[PBEsol+DMFT] Co₆Rh (#12): electronic heat capacity coefficient γ = 97.09 mJ/(mol K²)
[r2SCAN] Pd₂Se₃ (#60): energy above hull = 62 meV/atom, cohesive energy = 3.45 eV/atom, states at Fermi level = 0.49 per eV per atom, unenhanced Sommerfeld coefficient = 5.75 mJ/(mol K²), density = 7.56 g/cm³
[r2SCAN] amorphous Fe70P18Si7B5 (remark: a learned potential made the glass): vibrational entropy at 300 K = 3.21 k_B per atom, zero-point energy = 44.1 meV/atom
[r²SCAN+U] Ba₃Mn₂O₉Pu (#164): energy above hull = 45 meV/atom, states at Fermi level = 0.06 per eV per atom, unenhanced Sommerfeld coefficient = 2.0 mJ/(mol K²), density = 7.32 g/cm³, formation energy with spin-orbit coupling = -2.833 eV/atom
[r2SCAN] AgGa₄La₂Pd₃ (#115): energy above hull = 24 meV/atom, cohesive energy = 4.20 eV/atom, states at Fermi level = 0.63 per eV per atom, unenhanced Sommerfeld coefficient = 14.9 mJ/(mol K²), density = 8.18 g/cm³
[PBEsol+DMFT] TaVPt4Ni2 (C222): electronic heat capacity coefficient γ = 17.488 mJ/(mol K²)
[r2SCAN] Na4MnIn3Se8 (R-3m): energy above hull = 13 meV/atom, cohesive energy = 3.18 eV/atom, states at Fermi level = 0.13 per eV per atom, unenhanced Sommerfeld coefficient = 5.1 mJ/(mol K²), density = 4.96 g/cm³
[r2SCAN] Cu₉In₄ in which platinum replaces 7 of 36 copper atoms (remark: it fails the test of stability): volume change on forming from the elements = -9.23 %, heat of formation = -0.166 eV/atom, energy above competing phases = 0.084 eV/atom
[PBEsol+DMFT] VFe2C (Pna21), -2.25% uniaxial strain along [100]: electronic heat capacity coefficient γ = 15.544 mJ/(mol K²)
[r2SCAN] dicalcium plumbide (Ca₂Pb) (#62): isochoric heat capacity (50 K) = 34.8 J/(mol K), isochoric heat capacity (100 K) = 57.9 J/(mol K), isochoric heat capacity (200 K) = 69.9 J/(mol K), isochoric heat capacity (298 K) = 72.6 J/(mol K), isochoric heat capacity (600 K) = 74.1 J/(mol K), isochoric heat capacity (1000 K) = 74.7 J/(mol K)
[r2SCAN] CoGa3 (Pnma): energy above hull = 53 meV/atom, cohesive energy = 3.45 eV/atom, states at Fermi level = 0.42 per eV per atom, unenhanced Sommerfeld coefficient = 3.96 mJ/(mol K²), density = 7.77 g/cm³ [measured: CoGa3 (tetragonal, P42/mnm): Sommerfeld coefficient 2.5 mJ/(mol K²)]
[r²SCAN+U] CaVO2 (R-3m): isochoric heat capacity (50 K) = 4.8 J/(mol K), isochoric heat capacity (100 K) = 26.4 J/(mol K), isochoric heat capacity (200 K) = 63.6 J/(mol K), isochoric heat capacity (298 K) = 80.0 J/(mol K), isochoric heat capacity (600 K) = 94.4 J/(mol K), isochoric heat capacity (1000 K) = 97.6 J/(mol K)
[r2SCAN] Ir₂PdY₄ (#166): energy above hull = 0.0 meV/atom, cohesive energy = 5.85 eV/atom, states at Fermi level = 0.47 per eV per atom, unenhanced Sommerfeld coefficient = 7.77 mJ/(mol K²), density = 8.81 g/cm³, formation energy with spin-orbit coupling = -0.861 eV/atom
[r2SCAN] co-substituted Ag₉In₄ (Au on 7/36 Ag sites, Ga on 5/16 In sites) (remark: it fails the test of stability): volume change on forming from the elements = -5.51 %, heat of formation = -0.0809 eV/atom, energy above competing phases = 0.039 eV/atom
[r²SCAN+rVV10] ordered SnTe₀.₂₅Se₀.₂₅S₀.₅ (#10): energy above hull = 79 meV/atom, cohesive energy = 3.52 eV/atom, states at Fermi level = 0.02 per eV per atom, unenhanced Sommerfeld coefficient = 0.10 mJ/(mol K²), density = 5.82 g/cm³, formation energy with spin-orbit coupling = -0.361 eV/atom
[harmonic phonons (r²SCAN+U, with PBEsol+U's Born charges)] Li3CrF6 (P21/c): ratio of the lowest phonon gap's upper edge to its lower (1 if there is no gap) by r2SCAN+U = 1, zero-point energy by r2SCAN+U = 58.7 meV per atom, vibrational entropy at 298 K by r2SCAN+U = 205 J/(mol K), harmonic heat capacity at 298 K by r2SCAN+U = 202 J/(mol K)
[PBEsol+DMFT] LiO₃Ru (#47): electronic heat capacity coefficient γ = 20.535 mJ/(mol K²)
[r2SCAN] BeS₂Zn (#122): vibrational entropy (50 K) = 5.6 J/(mol K), vibrational entropy (100 K) = 22.0 J/(mol K), vibrational entropy (200 K) = 57.6 J/(mol K), vibrational entropy (298 K) = 87.6 J/(mol K), vibrational entropy (600 K) = 150.0 J/(mol K), vibrational entropy (1000 K) = 199.2 J/(mol K)
[r²SCAN+rVV10] Br₄Cl₂Cs₂Ir (#139): energy above hull = 1 meV/atom, cohesive energy = 3.26 eV/atom, states at Fermi level = 0.26 per eV per atom, unenhanced Sommerfeld coefficient = 5.40 mJ/(mol K²), density = 4.98 g/cm³, formation energy with spin-orbit coupling = -1.313 eV/atom
[r²SCAN+rVV10] CrSSe (#186): vibrational entropy (50 K) = 5.7 J/(mol K), vibrational entropy (100 K) = 21.6 J/(mol K), vibrational entropy (200 K) = 54.3 J/(mol K), vibrational entropy (298 K) = 79.5 J/(mol K), vibrational entropy (600 K) = 128.7 J/(mol K), vibrational entropy (1000 K) = 166.2 J/(mol K)
[r2SCAN] Au₂GeMg₈ (#71): energy above hull = 83 meV/atom, cohesive energy = 2.55 eV/atom, states at Fermi level = 0.29 per eV per atom, unenhanced Sommerfeld coefficient = 7.5 mJ/(mol K²), density = 5.12 g/cm³, formation energy with spin-orbit coupling = -0.342 eV/atom
[r2SCAN] ordered RhIn₀.₇₅Al₀.₂₅ (#123): energy above hull = 16 meV/atom, cohesive energy = 4.73 eV/atom, states at Fermi level = 0.28 per eV per atom, unenhanced Sommerfeld coefficient = 1.32 mJ/(mol K²), density = 10.39 g/cm³
[PBEsol+DMFT] BiC₃Ti₄ (#166): electronic heat capacity coefficient γ = 19.216 mJ/(mol K²)
[r²SCAN+rVV10] La4YS4 (I4/m): energy above hull = 81 meV/atom, cohesive energy = 5.84 eV/atom, states at Fermi level = 0.69 per eV per atom, unenhanced Sommerfeld coefficient = 14.58 mJ/(mol K²), density = 5.35 g/cm³
[r²SCAN, harmonic] pyrite-type OsS2 (Pa-3): ratio of the lowest phonon gap's upper edge to its lower (1 if there is no gap) by r2SCAN = 1.37, zero-point energy by r2SCAN = 55.9 meV per atom, vibrational entropy at 298 K by r2SCAN = 60.9 J/(mol K) [measured: standard entropy 55 J/(mol K) (cubic, 298 K)]
[PBEsol+DMFT] ε-Fe2N-type divanadium carbide (V2C): electronic heat capacity coefficient γ = 3.723 mJ/(mol K²) [measured: VC0.5 (alloy, orthorhombic, Pbcn): Sommerfeld coefficient 2.27 mJ/(mol K²)]
[PBEsol+DMFT] PdPtBr6 (R-3), on the lattice of NiPtBr6: electronic heat capacity coefficient γ = 23.848 mJ/(mol K²)
[r2SCAN] SrPtGa2Si (Imm2): energy above hull = 78 meV/atom, cohesive energy = 4.23 eV/atom, states at Fermi level = 0.32 per eV per atom, unenhanced Sommerfeld coefficient = 3.75 mJ/(mol K²), density = 7.75 g/cm³, formation energy with spin-orbit coupling = -0.650 eV/atom
[r²SCAN+U] AgCr3O8 (C2/m): isochoric heat capacity (50 K) = 41 J/(mol K), isochoric heat capacity (100 K) = 98 J/(mol K), isochoric heat capacity (200 K) = 175 J/(mol K), isochoric heat capacity (298 K) = 217 J/(mol K), isochoric heat capacity (600 K) = 270 J/(mol K), isochoric heat capacity (1000 K) = 288 J/(mol K)
[r2SCAN] SrPd5Sn2 (Immm): energy above hull = 84 meV/atom, cohesive energy = 4.16 eV/atom, states at Fermi level = 0.48 per eV per atom, unenhanced Sommerfeld coefficient = 9.04 mJ/(mol K²), density = 8.89 g/cm³, formation energy with spin-orbit coupling = -0.551 eV/atom
[PBEsol] SeZr (#129): lowest optical phonon at the zone centre (negative if imaginary) = 68.45 cm⁻¹, mean linear thermal expansion coefficient at 300 K = 11.94 10⁻⁶/K, mean Grüneisen parameter at 300 K = 1.572, heat capacity at constant pressure at 300 K = 49.00 J/(mol K), entropy at 298.15 K = 68.08 J/(mol K)
[r2SCAN] Nd₃O₇Ru (#38): vibrational entropy (50 K) = 24 J/(mol K), vibrational entropy (100 K) = 70 J/(mol K), vibrational entropy (200 K) = 167 J/(mol K), vibrational entropy (298 K) = 248 J/(mol K), vibrational entropy (600 K) = 417 J/(mol K), vibrational entropy (1000 K) = 551 J/(mol K)